Simulation summary

compound	symmetry	theory	total magnetic moment per atom [μ_B/atom]
Nb6V2W	P-1	r2SCAN	0.00